{"formula": "rhombohedral boron carbide", "xc": "r2SCAN", "conventional cell volume (hexagonal axes) [Å³]": 331.6, "number of atoms in the cell": 45, "volume per atom [Å³]": 7.370}
{"formula": "cubic NiSi₃P₄", "sg": "P4̄3m", "xc": "r2SCAN", "conventional cell volume (8 atoms) [Å³]": 138.6}
{"formula": "rhombohedral SrLaCu₂O₆", "sg": "R32", "xc": "r2SCAN", "cell volume (hexagonal axes, Z = 3) [Å³]": 337.5}
{"formula": "orthorhombic Ni₄V₂Ge₅", "sg": "Ibam", "xc": "PET-OMat-S (machine-learned potential)", "cell volume [Å³]": 612.7, "number of atoms in the cell": 44, "volume per atom [Å³]": 13.92}